Simulation summary

cubic Ru$_2$FeNb [Fm$\bar{3}$m, no. 225] by r²SCAN -> DOS at the Fermi level 0.28 per eV per atom
rhombohedral Sn$_2$Au$_3$Yb$_2$ [R$\bar{3}$m, no. 166] by r²SCAN -> DOS at the Fermi level 0.60 per eV per atom